Within r2SCAN with HSE06 band edges, Li vacancy in Li6Ho(BO3)3 in P21/c (site 4e at 0.43 0.0 0.32, in the growth that favours it most) (remark: further charges may be stable) is found to have a formation energy at the VBM for charge state 0 of 1.20 eV and a formation energy at the VBM for charge state -1 of 2.81 eV. Within r2SCAN with HSE06 band edges, interstitial H in Ba2MgGa2P4 in C2/m (in the growth that favours it most) (remark: further charges may be stable) is found to have a formation energy at the VBM for charge state +1 of 0.34 eV and a formation energy at the VBM for charge state -1 of 2.11 eV. The point defect F_{O} in LiNbO2 in R3m, No. 160 (site 3a at 0 0 0.42, in the growth that favours it most) was studied in r2SCAN with HSE06 band edges (remark: further charges may be stable), where its formation energy at the VBM for charge state +1 equals 1.01 eV, its formation energy at the VBM for charge state 0 equals 2.33 eV and its formation energy at the VBM for charge state -1 equals 3.83 eV. Within r2SCAN with HSE06 band edges, the point defect V_{B} in dolomite-type B2BaO6Ti (in the growth that favours it most) (remark: The perfect crystal gains by a distortion that a defect or a carrier set off in another calculation, so it is probably unstable at 0 K, and these numbers are for the undistorted form) is found to have a formation energy at the VBM for charge state +2 of 0.65 eV, a formation energy at the VBM for charge state +1 of 1.80 eV, a formation energy at the VBM for charge state 0 of 3.64 eV and a formation energy at the VBM for charge state -3 of 9.63 eV.